Simulation summary

At the r2SCAN level, CdTaNi2 (P4/mmm) shows a volume of 14.9 Å3/atom.
According to r²SCAN+U+rVV10, monoclinic CuO3Se (#12) has a principal EFG component Vzz at the Cu site of -16.4 ×10²¹ V/m², a η of the EFG at Cu of 0.01, a Cu quadrupolar coupling constant CQ (absolute value) of 87.0 MHz, a maximum copper nuclear quadrupole resonance (NQR) frequency of 43.5 MHz, a principal EFG component Vzz at the Se site of -35.4 ×10²¹ V/m² and a η of the EFG at Se of 0.21.